First-principles data

NbSeS [Pm]
functional: HSE06+D3(BJ)
unit cell volume (Z = 2): 116.1 Å³

Zn2HfO4 [Cmmm]
functional: hybrid DFT (HSE06)
unit cell volume (Z = 2): 167.3 Å³
volume per atom: 11.95 Å³